DFT results

Sr4SbAs2 in I-42d, #122 by r2SCAN+rVV10 => unit cell volume 884.5 Å³, number of atoms in the cell 28, volume per atom 31.59 Å³
Mg2LaPd2 in Fmmm by r2SCAN+SOC => unit cell volume 429.8 Å³, number of formula units Z 4, volume per atom 21.49 Å³
BaAlGeH in P3m1 by DFT-PBE => volume of the unit cell 87.25 Å³, number of formula units Z 1
Al2CTe in P41212, #92 by DFT-r2SCAN => unit cell volume (16 atoms) 305.6 Å³
Ag2CuAl4 in Cm, #8 by EAM (force field) (remark: doubtful: it relaxed to a cell whose proportions differ from the given one's by over 8%) => unit cell volume (Z = 2) 224.8 Å³
Cd2Pb2SbP3 in C2, #5 by r2SCAN+rVV10 => unit cell volume 460.2 Å³, number of atoms in the cell 16
Sc5ZrZn6 in Cmmm, #65 by DFT-r2SCAN => cell volume (24 atoms) 443.0 Å³
MnAu2Sn in Fm-3m by DFT-r2SCAN => volume of the unit cell (16 atoms) 298.8 Å³
Ca6Zn2O in P21/c, #14 by DFT-r2SCAN => unit cell volume (18 atoms) 493.6 Å³
GaZr in P-6m2, #187 by DFT-r2SCAN => cell volume (2 atoms) 39.83 Å³, volume per atom 19.92 Å³
SrPt2Al4 in Pnma, #62 by DFT-r2SCAN => volume of the conventional unit cell (Z = 4) 511.0 Å³, volume per atom 18.25 Å³
GaAlP2 in R3m, #160 by DFT (LDA) => conventional cell volume (hexagonal axes, 24 atoms) 476.7 Å³
Zr2Ga in I4/mmm, #139 by DFT-r2SCAN => conventional cell volume 120.2 Å³, number of atoms in the cell 6
Li2FeGeO4 in Cm, #8 by r2SCAN+U => cell volume (32 atoms) 292.5 Å³, volume per atom 9.140 Å³
Ra2TiTaO6 in Fm-3m, #225 by DFT-HSE06 => volume of the conventional unit cell (Z = 4) 560.8 Å³
CuHgO2 in I41/a, #88 by DFT-r2SCAN => unit cell volume (Z = 8) 412.8 Å³
K3RbLi2Bi2 in Pm, #6 by DFT-HSE06 => unit cell volume (8 atoms) 308.6 Å³
Pd3CuZn2 in P4/mmm by DFT-r2SCAN => volume of the unit cell (6 atoms) 81.84 Å³
Ca6SeTe5 in C2/m by PET-MAD-S 1.6+D3(BJ) (machine-learned potential) => volume of the conventional unit cell (24 atoms) 738.6 Å³
Li2NaBi in Fm-3m by PET-OMAD-S+D3(BJ) (machine-learned potential) => unit cell volume (16 atoms) 303.6 Å³
Ca2GdO3 in Immm by r2SCAN+rVV10 => unit-cell volume 166.2 Å³, number of atoms in the cell 12
LiAlF4 in P-43m, #215 by SevenNet-0 (machine-learned potential) => cell volume V (6 atoms) 74.70 Å³
Ag3AlS4 in Fmm2, #42 by DFT-PBEsol => unit cell volume 681.8 Å³, number of atoms in the cell 32
CdHgTe2 in Pmn21 by DFT-PBEsol => unit cell volume 291.1 Å³, number of atoms in the cell 8